Simulation summary

cubic Nb6PtSn [Pm-3] | r2SCAN | logarithmic volume derivative of the magnetic moment: 5.11
CdVO3 [Pnma] | r2SCAN+U | magnetic moment on the vanadium atom: 0.73 μB